rhombohedral ordered Mg₀.₂Cd₀.₈S₀.₄Te₀.₆ (R3m), (112̄0)-oriented surface, 6.6-Å-thick slab by hybrid DFT (HSE06) -> computed band gap 2.47 eV
Sn6NbOF15 (Cc) by DFT (r2SCAN) -> computed band gap 3.12 eV
NaScS2 (R-3m), on the lattice of NaAlS2 by hybrid DFT (HSE06) -> computed band gap 2.14 eV
Cs2TlCrF6 (Fm-3m) by hybrid DFT (HSE06) -> computed band gap 5.73 eV
AlBAs2 (P-4m2), +1.5% biaxial strain in the (001) plane, other dimensions held by PBEsol+D3(BJ) -> computed band gap 0.38 eV
rhombohedral LaNi₄Sb₂ (R3̄m) by DFT-PBEsol -> computed band gap 0.00 eV
orthorhombic Ag₃PtBr₈ (C222) by r2SCAN+rVV10 -> computed band gap 0.00 eV
In2B2N2SbAs (Cm) by DFT-PBEsol -> computed band gap 0.00 eV